First-principles data

## Rh$_{2}$Pt$_{6}$Zn [C2/m, No. 12]
DFT-r2SCAN results
distance to the convex hull: 37 meV per atom
E$_{coh}$ per atom: 5.31 eV/atom
density of states at the Fermi level: 1.09 per eV per atom
band-structure Sommerfeld coefficient γ$_{band}$: 23.13 mJ/(mol K²)
D$_{calc}$: 18.01 g/cm3
formation energy E$_{f}$ calculated with spin–orbit coupling (SOC): -0.143 eV/atom